First-principles data

crystal & symmetry & case & functional & remark & result \\
\hline
Th$_2$Mn$_2$In & No. 65 & - & r²SCAN & - & modulus of rigidity (G) 33 GPa; elastic modulus 84 GPa \\
Zn$_2$SnSiN$_4$ & No. 31 & Ni substitutional on Sn & r2SCAN with HSE06 band edges & further charges may be stable & donor level (+/0) above E$_v$ 0.47 eV; donor level (+/0) below E$_c$ 2.08 eV; acceptor level (0/-) above E$_v$ 1.14 eV; acceptor level (0/-) below E$_c$ 1.41 eV; double acceptor level (-/2-) above E$_v$ 2.35 eV; double acceptor level (-/2-) below E$_c$ 0.20 eV \\
Sr$_2$Bi$_2$O$_5$ & No. 62 & structure from r2SCAN relaxation & G₀W₀@r2SCAN & - & calculated band-gap energy 4.01 eV \\
sodium ferrate(IV) & No. 2 & - & r2SCAN+U & - & elastic modulus c$_{24}$ -7.6 GPa; elastic modulus c$_{25}$ -3.4 GPa; elastic modulus c$_{26}$ 2.8 GPa; elastic modulus c$_{34}$ -1.6 GPa; elastic modulus c$_{35}$ 2.6 GPa; elastic modulus c$_{36}$ -4.9 GPa \\